First-principles data

SrZnB2O5 in C2
functional: r2SCAN meta-GGA
refractive indices for light polarised (at θ = 13° from z and φ = 0° from x): 1.623
refractive indices for light polarised (at θ = 77° from z and φ = 180° from x): 1.725
refractive indices for light polarised (along b): 1.739